First-principles data

We ran r²SCAN on AlCr (#63) and found that its electronic DOS in a window of about ±0.2 eV centered on the Fermi energy is 0.726 states/eV per atom, its mean carrier speed at the Fermi energy is 2.698 10⁵ m/s, its spin polarization around the Fermi energy is 35.05 % and its highest spin magnetic moment among all atomic sites is 1.078 μ_B.
We ran HSE06 on InAuZr (#186) and found that its electronic DOS in a window of about ±0.2 eV centered on the Fermi energy is 0.206 states/eV per atom.
We ran HSE06 on Ni2Ga2Pb (P-3m1) and found that its electronic DOS in a window of about ±0.2 eV centered on the Fermi energy is 0.184 states/eV per atom, its arithmetic mean of the Voigt and Reuss shear moduli is 31.07 GPa, its Young's modulus (Voigt–Reuss–Hill average) is 84.88 GPa, its c11 is 132.9 GPa, its c12 is 92.20 GPa and its c13 is 72.42 GPa.
When Ru (Fm-3m) is calculated with LDA, the electronic DOS in a window of about ±0.2 eV centered on the Fermi energy is 1.024 states/eV per atom and the mean carrier speed at the Fermi energy is 7.111 10⁵ m/s.
When Al5Ni4Ti (#123) (biaxially strained by -1% in the (001) plane) is calculated with PBEsol, the electronic DOS in a window of about ±0.2 eV centered on the Fermi energy is 0.499 states/eV per atom, the E_strain is 1.864 meV/atom and the mean in-plane stress σ∥ (positive = tensile) is -2.086 GPa.
We ran OFR2 on Cu5Si (C2/m) and found that its electronic DOS in a window of about ±0.2 eV centered on the Fermi energy is 0.291 states/eV per atom.
We ran HSE06 on a thin film exposing the (10-10) face of PtCo (approximately 9 Å thick, with Pd on the outermost Pt sites) and found that its electronic DOS in a window of about ±0.2 eV centered on the Fermi energy is 0.369 states/eV per atom, its spin polarization around the Fermi energy is -31.35 % and its highest spin magnetic moment among all atomic sites is 2.258 μ_B.
When Ag3PdSc4 (#123) is calculated with PBEsol, the electronic DOS in a window of about ±0.2 eV centered on the Fermi energy is 0.837 states/eV per atom, the arithmetic mean of the Voigt and Reuss shear moduli is 33.87 GPa, the Young's modulus (Voigt–Reuss–Hill average) is 91.22 GPa, the c11 is 130.1 GPa, the c12 is 83.68 GPa and the c13 is 85.25 GPa.
We ran HSE06 on Ir2LaGe2(100) (#129) (8.5 Å thick) and found that its electronic DOS in a window of about ±0.2 eV centered on the Fermi energy is 0.308 states/eV per atom.
We ran HSE06 on VMo8 (I4/mmm) and found that its electronic DOS in a window of about ±0.2 eV centered on the Fermi energy is 0.419 states/eV per atom.
When HfMo2N (Cmmm) (on the lattice of HfTi2N) is calculated with BLYP, the electronic DOS in a window of about ±0.2 eV centered on the Fermi energy is 0.867 states/eV per atom and the mean carrier speed at the Fermi energy is 3.105 10⁵ m/s.
When Ru2TiY (#123) is calculated with HSE12s, the electronic DOS in a window of about ±0.2 eV centered on the Fermi energy is 0.361 states/eV per atom and the mean carrier speed at the Fermi energy is 7.129 10⁵ m/s.
We ran PBEsol on Al2Sr3Ge2 (#71) (biaxially strained by -2.25% in the (100) plane) and found that its electronic DOS in a window of about ±0.2 eV centered on the Fermi energy is 0.308 states/eV per atom, its E_strain is 8.909 meV/atom and its mean in-plane stress σ∥ (positive = tensile) is -2.330 GPa.
When Ti2Sr2AsSbOF2 (#107) is calculated with HSE06, the electronic DOS in a window of about ±0.2 eV centered on the Fermi energy is 0.265 states/eV per atom.
We ran OFR2 on AuCuCa2N (#123) and found that its electronic DOS in a window of about ±0.2 eV centered on the Fermi energy is 0.442 states/eV per atom.
We ran PBEsol on chi-Co3W (biaxially strained by -3% in the (0001) plane) and found that its electronic DOS in a window of about ±0.2 eV centered on the Fermi energy is 0.864 states/eV per atom, its spin polarization around the Fermi energy is -0.46 %, its highest spin magnetic moment among all atomic sites is 0.231 μ_B, its E_strain is 44.63 meV/atom and its mean in-plane stress σ∥ (positive = tensile) is -22.48 GPa.
When C40 VSi2 (P6222) (+2% biaxial strain in the (11-20) plane, other dimensions held) is calculated with HSE06, the electronic DOS in a window of about ±0.2 eV centered on the Fermi energy is 0.389 states/eV per atom, the E_strain is 15.82 meV/atom and the mean in-plane stress σ∥ (positive = tensile) is 9.725 GPa.
We ran PBEsol on Ga2CoRh3 (#164) and found that its electronic DOS in a window of about ±0.2 eV centered on the Fermi energy is 1.057 states/eV per atom, its spin polarization around the Fermi energy is -77.46 %, its arithmetic mean of the Voigt and Reuss shear moduli is 79.60 GPa, its Young's modulus (Voigt–Reuss–Hill average) is 213.4 GPa, its c11 is 343.2 GPa and its c12 is 177.9 GPa.
When AuCu3Sn4 (C2/m) is calculated with PBEsol, the electronic DOS in a window of about ±0.2 eV centered on the Fermi energy is 0.317 states/eV per atom.
When BiIrLaO6 (#149) is calculated with PBEsol+U, the electronic DOS in a window of about ±0.2 eV centered on the Fermi energy is 0.509 states/eV per atom, the spin polarization around the Fermi energy is -53.82 % and the highest spin magnetic moment among all atomic sites is 0.608 μ_B.
When Mn5VTa4 (#123) is calculated with LDA, the electronic DOS in a window of about ±0.2 eV centered on the Fermi energy is 0.326 states/eV per atom.
When Al3Cu2Sr (#191) is calculated with LDA, the electronic DOS in a window of about ±0.2 eV centered on the Fermi energy is 0.308 states/eV per atom.
When Co2SrSi2 (#139) (at the lattice parameters of SrCo2Ge2) is calculated with r2SCAN+rVV10, the electronic DOS in a window of about ±0.2 eV centered on the Fermi energy is 0.468 states/eV per atom.
When Mn2Te3 (#193) is calculated with HLE17, the electronic DOS in a window of about ±0.2 eV centered on the Fermi energy is 0.458 states/eV per atom, the spin polarization around the Fermi energy is 27.40 % and the highest spin magnetic moment among all atomic sites is 3.956 μ_B.